Calculated properties

| formula | symmetry | functional | result |
|---|---|---|---|
| FeB2 | R-3m, no. 166 | PET-OMat-S (machine-learned potential) | conventional cell volume (hexagonal axes) 135.6 Å³; number of formula units Z 6 |
| MgHgZn3Se5 | R3m, no. 160 | PET-MAD-S 1.6 (machine-learned potential) | conventional cell volume (hexagonal axes) 742.9 Å³; number of atoms in the cell 30 |
| BiFe2SbO6 | Cm | vdW-DF | conventional cell volume (20 atoms) 292.3 Å³ |
| GaInN2 | C2/m | DFT (PBEsol) | conventional cell volume 177.0 Å³; number of formula units Z 4 |
| BaCaZn | P4/mmm, no. 123 | DFT (PBEsol) | conventional cell volume 206.4 Å³; number of atoms in the cell 6 |
| Ru2RhNi2Ga5 | R-3m, no. 166 | OFR2 | conventional cell volume (hexagonal axes, 30 atoms) 384.0 Å³ |
| keatite (SiO2) | P43212, no. 96 | PET-OMat-S (machine-learned potential) | conventional cell volume (Z = 12) 523.1 Å³ |
| Ba2SrAg3P3 | P-6m2, no. 187 | HSEsol | conventional cell volume 219.8 Å³; number of atoms in the cell 9 |